r²SCAN predicts that the (110) cubic Li2AuGe surface (space group F-43m, no. 216) (top layer Li2AuGe, then Li2AuGe) has an isotropic surface stress f (tensile positive) of -0.1 N/m.
r²SCAN gives the (100) tetragonal Ni2CuAl3 surface (space group P4/mmm, no. 123) (top layer half a layer of Al, then Ni2Cu) an isotropic surface stress f (tensile positive) of 2.8 N/m.
r2SCAN+rVV10 gives the (021) surface of LaI3 (space group Cmcm) (ending in I over La) an isotropic surface stress f (tensile positive) of 0.3 N/m.
r²SCAN predicts that the (011) triclinic Ba10Cu5O17 surface (space group P-1, no. 2) (top layer Ba5O5, then Cu5O7) has an isotropic surface stress f (tensile positive) of 1.6 N/m.
r2SCAN+rVV10 gives the (101) surface of In4Se3S2 (space group C2/m) (ending in In4Se3S2 over In4Se3S2) an isotropic surface stress f (tensile positive) of 0.9 N/m.
r²SCAN predicts that the (010) surface of BaRh2Ge4S6 (space group Pbca) (ending in half a plane of Ba over S) has an isotropic surface stress f (tensile positive) of -0.3 N/m.
r²SCAN gives the (101) tetragonal SrCo2Ge2 surface (space group I4/mmm, no. 139) (top layer half a layer of Sr, then Co) an isotropic surface stress f (tensile positive) of 0.5 N/m.
r²SCAN gives the (101) tetragonal Ba3Lu2O7 surface (space group I4/mmm, no. 139) (top layer half a layer of Ba, then O) an isotropic surface stress f (tensile positive) of 0.1 N/m.
r²SCAN predicts that the (100) monoclinic Y5Ta2O12 surface (space group C2/m, no. 12) (top layer Y, then Y and 2 O) has an isotropic surface stress f (tensile positive) of -0.6 N/m.
r²SCAN predicts that the (01-1) triclinic zinc molybdenum oxide surface (top layer O, then 2 O) has an isotropic surface stress f (tensile positive) of 1.5 N/m.
r²SCAN predicts that the (11-20) rhombohedral ZnGa4As4S surface (space group R3m, no. 160) (top layer ZnGa4As4S, then ZnGa4As4S) has an isotropic surface stress f (tensile positive) of 0.5 N/m.
r2SCAN+rVV10 gives the (10-2) monoclinic Ti2Te3 surface (space group P2_1/m, no. 11) (top layer Te, then Te, Ti and Ti) an isotropic surface stress f (tensile positive) of 0.2 N/m.
r2SCAN+U+rVV10 predicts that the (11-22) CdI2-type titanium(II) chloride surface (top layer half a layer of Cl, then Ti, 2 Cl and Ti) has an isotropic surface stress f (tensile positive) of 0.0 N/m.
r2SCAN+rVV10 gives the (102) tetragonal ordered HgTe0.5Se0.25S0.25 surface (space group I-42m, no. 121) (top layer Hg4Te2SeS, then Hg4Te2SeS) an isotropic surface stress f (tensile positive) of 0.4 N/m.
r²SCAN predicts that the (100) surface of Na2PdCl4 (space group P4/ncc) (ending in Cl over Na) has an isotropic surface stress f (tensile positive) of -0.2 N/m.
r²SCAN gives the (110) orthorhombic copper indium disulfide surface (space group Pna2_1, no. 33) (top layer CuS, then S) an isotropic surface stress f (tensile positive) of -0.4 N/m.
r²SCAN gives the (100) tetragonal Rb3MnH5 surface (space group I4/mcm, no. 140) (top layer Rb, then 2 H) an isotropic surface stress f (tensile positive) of 0.0 N/m.
r2SCAN+U predicts that the (100) cubic ZrVF6 surface (space group Fm-3m, no. 225) (top layer half a layer of F, then ZrVF4, 2 F and ZrVF4) has an isotropic surface stress f (tensile positive) of 0.2 N/m.
r2SCAN+U gives a (001) slab of stibivanite-2O (VSb2O5) (top layer half a layer of O, then half a layer of Sb, half a layer of V, half a layer of O, half a layer of O, O, half a layer of O, half a layer of V, half a layer of Sb, 2 Sb, V, 2 O, half a layer of O and 4 O) an isotropic surface stress f (tensile positive) of 0.1 N/m.
r2SCAN+U+rVV10 predicts that the (100) triclinic C14H30CoN2O16 surface (space group P-1, no. 2) (top layer O, then O and CH4O) has an isotropic surface stress f (tensile positive) of 0.2 N/m.
r2SCAN+rVV10 predicts that the (01-1) triclinic AgBSe2 surface (space group P-1, no. 2) (top layer Se, then B and Ag) has an isotropic surface stress f (tensile positive) of 0.1 N/m.
r²SCAN predicts that the (110) surface of C15 CaPd2 (space group Fd-3m) (ending in half a plane of Pd over CaPd) has an isotropic surface stress f (tensile positive) of 1.1 N/m.
r2SCAN+rVV10 predicts that the (110) monoclinic InAs2Se6 surface (space group C2/c, no. 15) (top layer Se, then As) has an isotropic surface stress f (tensile positive) of 0.0 N/m.
r²SCAN predicts that the (100) CsCl-type HoRh surface (top layer half a layer of Rh, then Ho) has an isotropic surface stress f (tensile positive) of -0.9 N/m.